At the r²SCAN level, AuCLa<sub>2</sub>Ni (P4/mmm) shows a shear elastic modulus of 35.8 GPa, a Young's modulus E of 95.5 GPa, a Poisson's ratio σ of 0.33, a ρ of 8.56 g/cm³, a K of 95.1 GPa and a universal elastic anisotropy index of 1.3.
According to r²SCAN, PdTiTeO6 (P-31c) has a shear elastic modulus of 63.2 GPa, a Young's modulus E of 165 GPa, a Poisson's ratio σ of 0.30, a ρ of 5.93 g/cm³, a K of 129 GPa and a universal elastic anisotropy index of 0.53.
According to r2SCAN+rVV10, AsBaCaMgP (Cmc2<sub>1</sub>) has a shear elastic modulus of 29.9 GPa, a Young's modulus E of 73.7 GPa, a Poisson's ratio σ of 0.23, a ρ of 3.76 g/cm³, a K of 43.8 GPa and a universal elastic anisotropy index of 0.68.
According to r²SCAN, AlBCuN<sub>4</sub>P (I-4) has a shear elastic modulus of 163 GPa and a Young's modulus E of 406 GPa.